SrRh₀.₅Ir₁.₅ (Fd3̄m, #227), chemically disordered alloy
functional: r2SCAN
average volume per atom: 19.1 Å3/atom

Ir1 S1 Sn1 (P2₁/c, #14), conduction electrons
functional: r2SCAN + spin-orbit coupling
remark: The undoped crystal's own electrons and holes change the coefficient by 10 μV/K or more up to 10¹⁹ per cm³ at 600 K and up to 10²⁰ at 900 K, and the second set's often at heavier doping and lower temperature too. Those values, of which some even have their sign reversed, hang on the gap, and on giving electrons and holes the same relaxation time. r2SCAN usually makes a gap too narrow. HSE06 gives these bands a gap of 0.70 eV
Seebeck coefficient at 300 K and a carrier concentration of 1e+18 cm⁻³: -502 uV/K
Seebeck coefficient at 300 K and a carrier concentration of 1e+19 cm⁻³: -317 uV/K
Seebeck coefficient at 300 K and a carrier concentration of 1e+20 cm⁻³: -167 uV/K
Seebeck coefficient at 300 K and a carrier concentration of 1e+21 cm⁻³: -61 uV/K

rhombohedral Y₂C(0001) on tetragonal CuGaTe₂(103)
functional: r2SCAN+rVV10
remark: this method failed a lab check: work of separation
work per unit area to separate the interface into two free surfaces: 2.22 J m⁻²

Ca3TlN (Pm-3m)
functional: the Boltzmann equation for a metal (on r2SCAN's electron-phonon coupling, with PBEsol's spin-orbit correction)
electronic mean free path ℓ at T = 300 K from r²SCAN, with any spin–orbit coupling correction included: 4.9 nm
electron-phonon resistivity ρe-ph at T = 300 K: 47.96 micro-ohm cm
r2SCAN resistivity of a square wire of width 8 nm at 300 K, including any spin-orbit correction: 60.9 micro-ohm cm
Drude momentum relaxation time of electrons at 300 K in r2SCAN, with any spin-orbit coupling correction included: 11.3 fs
resistivity anisotropy ρ_max/ρ_min (r2SCAN, with any spin-orbit correction): 1.00
phonon-limited resistivity at 300 K along the most conductive direction (r2SCAN, with any spin-orbit correction): 47.96 micro-ohm cm

La2CdPdO6 (P21/c)
functional: r2SCAN + spin-orbit coupling
hole-band spin splitting: 0.00 meV
spin-splitting parameter α of the valence band: 0.00 eV Å
spin splitting of the conduction band: 0.00 meV
linear spin-splitting coefficient of the conduction band: 0.00 eV Å

Ti4Cu3 (P6/mmm)
functional: PBEsol
elastic stiffness coefficient c33: 220.2 GPa
elastic stiffness coefficient c44: 54.94 GPa
maximum phonon frequency at Γ (simulation cell): 315.6 cm^-1
Poisson's ratio (Hill): 0.327
speed of sound (longitudinal, polycrystalline): 5.764 km s⁻¹
isotropic aggregate VS: 2.920 km s⁻¹

Ir1 Ni2 Pt1 (R3̄m, #166), Ir-193 Moessbauer spectrometry
functional: r2SCAN
Ir Mössbauer isomer shift with respect to iridium metal: 0.65 mm/s

Cu1 Fe1 K1 S2 (I4̄m2, #119)
functional: r2SCAN
energy above hull (E_hull): 50 meV per atom
cohesive energy Ec: 3.85 eV atom⁻¹
density: 3.73 g cm⁻³

Cu1 In1 Pd1 Pt1 (Pmmm, #47)
functional: r2SCAN
reflectivity (450 nm): 54 %
reflectivity (550 nm): 59 %
reflectivity (633 nm): 61 %
reflectivity (650 nm): 62 %

S4 Sc2 Sr1 (Pnma, #62), T = 600 K
functional: r2SCAN
median mean free path of heat carriers: 11 nm
median vg (heat carriers): 3.0 km s⁻¹
median relaxation time τ of the heat carriers: 3.2 ps

Cs2 Na1 Sb1 Se4 (I4̄2m, #121)
functional: r2SCAN
remark: doubtful
directional harmonic mean hole mass ⟨1/mh*⟩⁻¹: 1.945 m₀

Ir1 Ni1 Ta2 (I4/mmm, #139)
functional: r2SCAN
remark: metallic, and in good metals electrons carry most of the heat
ratio of bulk modulus to shear modulus: 2.92
longitudinal speed of sound: 4.70 km s⁻¹
S-wave velocity VS: 2.28 km s⁻¹
mean sound velocity vm: 2.56 km s⁻¹
T_Debye: 309 K
minimum lattice contribution to the thermal conductivity: 0.85 W m-1 K-1